Calculations on BeZnPb2As4 [I-4, no. 82] with PBEsol yield a volume of the unit cell (16 atoms) of 393.0 Å³ and a volume per atom of 24.56 Å³.
With LDA, we obtain for CdCrTe2 [R3m, no. 160] a volume of the unit cell (hexagonal axes, Z = 3) of 368.0 Å³ and a volume per atom of 30.67 Å³.
With r2SCAN+U, we obtain for Pu2TiF8 [C2/m, no. 12] a volume of the unit cell of 334.6 Å³ and a number of atoms in the cell of 22.
Calculations on La3Cu2 [I4/mmm, no. 139] with PBEsol yield a volume of the unit cell of 249.6 Å³, a number of atoms in the cell of 10 and a volume per atom of 24.96 Å³.
Calculations on Y2GeNbN5 [Cmc21, no. 36] with r2SCAN yield a volume of the unit cell (Z = 4) of 435.2 Å³.
With r2SCAN+D4, we obtain for V2O5 [P321, no. 150] a volume of the unit cell of 125.4 Å³ and a number of formula units Z of 1.
Calculations on Al2SnSi3O11 [P1, no. 1] with r2SCAN+D3(BJ) yield a volume of the unit cell (17 atoms) of 224.4 Å³ and a volume per atom of 13.20 Å³.
With PBEsol, we obtain for Sc4HfZrIn2 [I4/mmm, no. 139] a volume of the unit cell (16 atoms) of 353.9 Å³.
Calculations on Ba2CaSe3 [P-3m1, no. 164] with N12 yield a volume of the unit cell of 192.1 Å³, a number of formula units Z of 1 and a volume per atom of 32.02 Å³.
Calculations on Ta2Co [I4/mcm, no. 140] with r2SCAN+SOC yield a volume of the unit cell of 183.3 Å³ and a number of atoms in the cell of 12.
Calculations on Ba2YbSeO6 [Fm-3m, no. 225] with r2SCAN yield a volume of the unit cell (40 atoms) of 566.0 Å³.
Calculations on Ti2Co3Si [P63/mmc, no. 194] with r2SCAN yield a volume of the unit cell (Z = 2) of 144.7 Å³.
With PBEsol, we obtain for Y2Al3InN6 [C2/m, no. 12] a volume of the unit cell (24 atoms) of 263.6 Å³.
With PBE, we obtain for Li2SnF6 [C2/m, no. 12] a volume of the unit cell of 294.5 Å³, a number of formula units Z of 2 and a volume per atom of 16.36 Å³.
With LDA, we obtain for Zr3Te2Se [R32, no. 155] a volume of the unit cell (hexagonal axes, Z = 3) of 390.9 Å³.
With SevenNet-l3i5 (machine-learned potential), we obtain for C15 MgZn2 [Fd-3m, no. 227] a volume of the unit cell (Z = 8) of 404.6 Å³ and a volume per atom of 16.86 Å³.